Computed values

## orthorhombic HfSi₂(010)/trigonal GeO₂(101̄1) stack
r2SCAN+rVV10 results
shortest interatomic distance across the interface: 2.14 Å

## hexagonal Cr₂AlC(0001)/tetragonal Ca₄Bi₂O(001) stack
r2SCAN+rVV10 results
shortest interatomic distance across the interface: 2.85 Å
interfacial dipole: 2.22 eV

## cubic Mo(110)/tetragonal ScVO₄(110) stack
r2SCAN+rVV10 results
shortest interatomic distance across the interface: 2.01 Å
interfacial dipole: -0.616 eV

## trigonal NiTe₂(0001)/InSe(0001) [P6̄m2] stack
r2SCAN+rVV10 results
shortest interatomic distance across the interface: 3.71 Å
interfacial dipole: 0.06 eV

## cubic Pt(100)/cubic FeS₂(100) stack
r2SCAN+rVV10 results
shortest interatomic distance across the interface: 2.22 Å
interfacial dipole: 1.02 eV

## P4/mmm BaNb4O6(001) on Pnnm In4Se3(010)
r2SCAN+rVV10 results
shortest interatomic distance across the interface: 2.39 Å
interfacial dipole: -3.35 eV

## rhombohedral Bi(011̄2)/monoclinic ZrO₂(111̄) stack
r2SCAN+rVV10 results
shortest interatomic distance across the interface: 2.53 Å
interfacial dipole: 0.03 eV

## cubic Pt(110)/rhombohedral BaTiO₃(112̄0) stack
r2SCAN+rVV10 results
shortest interatomic distance across the interface: 1.99 Å
interfacial dipole: 1.04 eV

## Fm-3m Al(100) on P-62m TaN(11-20)
r2SCAN+rVV10 results
shortest interatomic distance across the interface: 1.91 Å

## tetragonal SnF₄(001)/cubic GaAs(100) stack
r2SCAN+rVV10 results
shortest interatomic distance across the interface: 1.91 Å
interfacial dipole: 1.72 eV

## hexagonal LaGa₂(101̄2)/tetragonal InGaP₂(100) [zincblende (110)] stack
r2SCAN+rVV10 results
shortest interatomic distance across the interface: 2.34 Å
interfacial dipole: -2.12 eV

## tetragonal WSi₂(110)/cubic ZnSe(110) stack
r2SCAN+rVV10 results
shortest interatomic distance across the interface: 2.47 Å
interfacial dipole: -0.500 eV

## cubic HfB₁₂(110)/orthorhombic RuSb₂(110) stack
r2SCAN+rVV10 results
shortest interatomic distance across the interface: 2.20 Å
interfacial dipole: 0.63 eV

## tetragonal MnPt(110)/orthorhombic YCuS₂(101) stack
r2SCAN+rVV10 results
shortest interatomic distance across the interface: 2.37 Å
interfacial dipole: 0.0690 eV

## Im-3m Ta(111) on P63/mmc MoTe2(0001)
r2SCAN+rVV10 results
shortest interatomic distance across the interface: 2.74 Å
interfacial dipole: -0.280 eV

## tetragonal NbP(001)/cubic ZrC(100) stack
r2SCAN+rVV10 results
shortest interatomic distance across the interface: 2.14 Å

## hexagonal Pd₂Si(101̄0)/tetragonal BaAu₂O₄(100) stack
r2SCAN+rVV10 results
shortest interatomic distance across the interface: 1.63 Å
interfacial dipole: -0.153 eV

## monoclinic Ni₃Sn₄(100)/hexagonal GaN(101̄0) stack
r2SCAN+rVV10 results
shortest interatomic distance across the interface: 1.90 Å

## P4/mmm NbRu(101) on I4/mmm Ba3In2O6(001)
r2SCAN+rVV10 results
shortest interatomic distance across the interface: 1.89 Å
interfacial dipole: 1.61 eV

## tetragonal In(101)/monoclinic As₂Se₃(010) stack
r2SCAN+rVV10 results
shortest interatomic distance across the interface: 3.04 Å
interfacial dipole: -0.43 eV

## orthorhombic NiGe(101)/TiO₂(110) [P4₂/mnm] stack
r2SCAN+rVV10 results
shortest interatomic distance across the interface: 1.87 Å
interfacial dipole: -0.478 eV

## cubic Pt(111)/orthorhombic AlInN₂(010) [wurtzite (10-10)] stack
r2SCAN+rVV10 results
shortest interatomic distance across the interface: 2.10 Å
interfacial dipole: 1.25 eV

## rhombohedral ZnTiO₃(0001)/tetragonal GeO₂(101) stack
r2SCAN+rVV10 results
shortest interatomic distance across the interface: 2.05 Å

## tetragonal FePt(001)/rhombohedral BaTiO₃(112̄0) stack
r2SCAN+rVV10 results
shortest interatomic distance across the interface: 1.92 Å
interfacial dipole: 0.555 eV

## cubic LaSe(100)/tetragonal Ba₂OTe(001) stack
r2SCAN+rVV10 results
shortest interatomic distance across the interface: 3.25 Å
interfacial dipole: 0.179 eV

## W(111) [Pm3̄n]/cubic Ge(111) stack
r2SCAN+rVV10 results
shortest interatomic distance across the interface: 2.54 Å
interfacial dipole: -0.495 eV

## cubic ScRh₃(111)/tetragonal La₂Pd₂O₅(110) stack
r2SCAN+rVV10 results
shortest interatomic distance across the interface: 2.14 Å
interfacial dipole: 3.55 eV

## tetragonal TaMoN(001)/cubic InSb(100) stack
r2SCAN+rVV10 results
shortest interatomic distance across the interface: 2.92 Å
interfacial dipole: -1.49 eV

## tetragonal NbIr(110)/tetragonal HfO₂(001) stack
r2SCAN+rVV10 results
shortest interatomic distance across the interface: 2.03 Å
interfacial dipole: 0.73 eV

## cubic Mo(111)/trigonal Mg₄Nb₂O₉(0001) stack
r2SCAN+rVV10 results
shortest interatomic distance across the interface: 2.12 Å
interfacial dipole: 1.36 eV

## trigonal NiTe₂(0001)/monoclinic Lu₂Si₂O₇(110) stack
r2SCAN+rVV10 results
shortest interatomic distance across the interface: 2.98 Å
interfacial dipole: -0.185 eV

## Pn-3m SiC2N4(111) on P63/mmc GaS(0001)
r2SCAN+rVV10 results
shortest interatomic distance across the interface: 2.32 Å